Within DFT-HSE06, NiMg$_{2}$O$_{3}$ [Immm, no. 71] is found to have a total magnetic moment per formula unit of 0.00 μB.
Within DFT-PBEsol, V$_{4}$O$_{2}$H$_{7}$F [P1, no. 1] (remark: another spin order may be lower) is found to have a total magnetic moment per formula unit of 7.96 μB.
BaMg2Ge2 [I4/mmm] was studied in DFT-r2SCAN, where its total magnetic moment per formula unit equals 0.00 μB.
Within DFT-r2SCAN, AuLi$_{5}$O$_{4}$ [C2/m, no. 12] is found to have a total magnetic moment per formula unit of 0.00 μB.
Within r2SCAN+U, MnKP$_{4}$O$_{12}$ [C2/m, no. 12] is found to have a total magnetic moment per formula unit of 0.00 μB.
Within HSEsol, Ga$_{3}$Mg$_{8}$Ag$_{4}$TlSe$_{16}$ [P$\bar{4}$m2, no. 115] is found to have a total magnetic moment per formula unit of 0.00 μB.
Within DFT-r2SCAN, SnIn$_{31}$N$_{32}$ [Pm$\bar{3}$m, no. 221] is found to have a total magnetic moment per formula unit of 0.00 μB.
Within DFT-HSE06, VWSe$_{4}$ [Cmmm, no. 65] (remark: another spin order may be lower) is found to have a total magnetic moment per formula unit of 1.86 μB.
K3Mn2Cl7 [I4/mmm] was studied in DFT (LDA) (remark: other calculations of this phase find no net moment), where its total magnetic moment per formula unit equals 10.00 μB.
Within DFT-PBEsol, Co2PdPt3Ni2 [Amm2] (remark: another spin order may be lower) is found to have a total magnetic moment per formula unit of 6.60 μB.
Within DFT-HSE06, NiCo$_{3}$Fe [Pmm2, no. 25] (remark: not the ground state; doubtful: the cells may be in different spin or electronic states, so their differences needn't come from the stated change) is found to have a total magnetic moment per formula unit of 3.2 μB.
L12 AlNi$_{3}$ was studied in DFT-r2SCAN, where its total magnetic moment per formula unit equals 0.89 μB.